r2SCAN meta-GGA gives Ca1 O6 Pt2 in P-31m an energy above hull of 80 meV/atom, a cohesive energy of 4.53 eV/atom, a states at Fermi level of 0.63 per eV per atom, an unenhanced Sommerfeld coefficient of 13.41 mJ/(mol K²), a density of 7.52 g/cm³ and a formation energy with spin-orbit coupling of -1.175 eV/atom.
r2SCAN meta-GGA gives ordered Hf<sub>0.75</sub>Zr<sub>0.25</sub>Zn in P4/mmm an energy above hull of 20 meV/atom, a cohesive energy of 4.09 eV/atom, a states at Fermi level of 0.20 per eV per atom, an unenhanced Sommerfeld coefficient of 0.92 mJ/(mol K²), a density of 10.36 g/cm³ and a formation energy with spin-orbit coupling of -0.260 eV/atom.
r2SCAN meta-GGA gives MgTiSiO5 in Cc an isochoric heat capacity (50 K) of 12.8 J/(mol K), an isochoric heat capacity (100 K) of 46.4 J/(mol K), an isochoric heat capacity (200 K) of 103.2 J/(mol K), an isochoric heat capacity (298 K) of 136.0 J/(mol K), an isochoric heat capacity (600 K) of 177.6 J/(mol K) and an isochoric heat capacity (1000 K) of 190.4 J/(mol K).
PBEsol+DMFT gives Co3 Ni1 Ru2 in P3m1 an electronic heat capacity coefficient γ of 70.38 mJ/(mol K²).
r2SCAN meta-GGA gives ordered Hf<sub>0.5</sub>Zr<sub>1.5</sub>Sb in P-4m2 an energy above hull of 14 meV/atom, a cohesive energy of 5.44 eV/atom, a states at Fermi level of 0.59 per eV per atom, an unenhanced Sommerfeld coefficient of 4.20 mJ/(mol K²), a density of 8.57 g/cm³ and a formation energy with spin-orbit coupling of -0.683 eV/atom.
r2SCAN meta-GGA gives B2 Re1 Ti2 in P4/mbm an energy above hull of 0.0 meV/atom, a cohesive energy of 6.76 eV/atom, a states at Fermi level of 0.21 per eV per atom, an unenhanced Sommerfeld coefficient of 2.50 mJ/(mol K²), a density of 9.06 g/cm³ and a formation energy with spin-orbit coupling of -0.892 eV/atom.
r2SCAN meta-GGA predicts that Hf6 Rh1 Se2 in P-62m has an energy above hull of 116 meV/atom, a cohesive energy of 6.13 eV/atom, a states at Fermi level of 0.49 per eV per atom, an unenhanced Sommerfeld coefficient of 10.44 mJ/(mol K²), a density of 12.77 g/cm³ and a formation energy with spin-orbit coupling of -0.718 eV/atom.
r2SCAN meta-GGA predicts that Mo3 Ti4 in C2/m has an energy above hull of 9 meV/atom, a cohesive energy of 5.19 eV/atom, a states at Fermi level of 1.15 per eV per atom, an unenhanced Sommerfeld coefficient of 18.97 mJ/(mol K²) and a density of 7.07 g/cm³.